compound & symmetry & theory & O 2p electron count per atom (filled states) & band center ε_2p − E_VBM of occupied O states [eV] & Br 4p electron count per atom (filled states) & band center ε_4p − E_VBM of occupied Br states [eV] & Cl 3p electron count per atom (filled states) & band center ε_3p − E_VBM of occupied Cl states [eV] \\
\hline
InTaOBr2Cl2 & C2, #5 & r2SCAN+rVV10 & 4.8 & -3.93 & 5.3 & -2.36 & 5.3 & -2.99 \\